Calculated properties

formula, space group, functional, result, measured
Hg2TaV2S6, #2, r²SCAN+rVV10, magnetic moment at the Ta site 0.13 μB; magnetic moment at the V site 1.47 μB, -
VNiPt4, #65, DFT-r2SCAN, magnetic moment at the Ni site 0.69 μB, -
Ag5CuBr8, #82, r²SCAN+U+rVV10, magnetic moment at the Cu site 0.32 μB, -
Rb2PuAs2O6, #12, DFT-r2SCAN, magnetic moment at the Pu site 3.57 μB, -
CaFeRuGe2, #119, DFT-r2SCAN, magnetic moment at the Fe site 2.61 μB; magnetic moment at the Ru site 0.13 μB; magnetic moment at the Ge site -0.05 μB, -
AgCm2Cl8, C2/m, r²SCAN+rVV10, magnetic moment at the Ag site -0.34 μB; Cm local moment mCm 6.70 μB, -
KPtCl6, C2/c, r²SCAN+rVV10, magnetic moment at the Pt site 0.15 μB, -
InMo4S8, #216, DFT-r2SCAN, magnetic moment at the Mo site 0.17 μB, -
Ta5CrFe4, #123, DFT-r2SCAN, magnetic moment at the Cr site -0.71 μB, -
La4MgZn, P4/mmm, DFT-r2SCAN, magnetic moment at the Mg site -0.09 μB; magnetic moment at the Zn site -0.07 μB, -
YIG (YIG), -, r²SCAN+U, magnetic moment at the O site 0.07 μB, "ordered moment 0.032 μB (garnet, for O, 298 K, polarized neutron diffraction)"
Sr2PuCl8, #12, r²SCAN+U, magnetic moment at the Pu site 3.83 μB, -
Ni2VS3, P21/m, r²SCAN+rVV10, magnetic moment at the V site -0.63 μB, -
Cr(PO4)F, P-1, r²SCAN+U, magnetic moment at the F site 0.04 μB, -
Ag2CuNiO4, #10, r²SCAN+U, magnetic moment at the Cu site 0.98 μB; magnetic moment at the Ni site -1.26 μB, -
Sc8CoPd2, #12, DFT-r2SCAN, magnetic moment at the Co site -1.16 μB, -